Computed values

In<sub>2</sub>PdSc (110) (space group C2/m), 6.7 Å film by DFT (r2SCAN) → surface formation energy 1.09 J m⁻²
CsAsCl<sub>4</sub> (001) (space group P2<sub>1</sub>) by DFT (r2SCAN) → surface formation energy 0.06 J m⁻²
UCdPbO<sub>6</sub> (11-20) (space group P312) by DFT (r2SCAN) → surface formation energy 0.83 J m⁻²
tetragonal tungstic oxide (001) (space group P4/ncc), top layer half a layer of O, then W, 4 O, W and 2 O by DFT (r2SCAN) → surface formation energy 0.38 J m⁻²
GaIn<sub>4</sub>Mg<sub>3</sub> (112) (space group I4/mmm) by DFT (r2SCAN) → surface formation energy 0.52 J m⁻²
Be<sub>3</sub>ZnSe<sub>4</sub> (102) (space group I-42m) by DFT (r2SCAN) → surface formation energy 0.50 J m⁻²
hafnium diantimonide (111) (space group I4/mcm) by r2SCAN+rVV10 → surface formation energy 1.26 J m⁻²
ZrSc<sub>3</sub>N<sub>4</sub> (010) (space group Cmmm) by DFT (r2SCAN) → surface formation energy 1.47 J m⁻²
BaPd2SbP (space group I4/mmm), (118) surface, ending in Ba over Pd by DFT (r2SCAN) → surface formation energy 0.78 J m⁻²
AlInN<sub>2</sub> (320) (space group Pna2<sub>1</sub>) by DFT (r2SCAN) → surface formation energy 1.93 J m⁻²
Ag2ZnSiS4 (space group I-4), (211) surface by DFT (r2SCAN) → surface formation energy 0.51 J m⁻²
GaAu<sub>3</sub>CuY<sub>3</sub>CaSi<sub>3</sub> (10-12) (space group P6<sub>3</sub>/mmc) by DFT (r2SCAN) → surface formation energy 1.24 J m⁻²